First-principles data

- Y3Cu2In9 (Immm): r²SCAN elastic tensor component C44 31.3 GPa, elastic tensor component C55 42.4 GPa, elastic tensor component C66 27.8 GPa
- As1 F7 Sr1 (P-1): r²SCAN elastic tensor component C45 0.8 GPa, elastic tensor component C46 1.8 GPa, elastic tensor component C56 4.3 GPa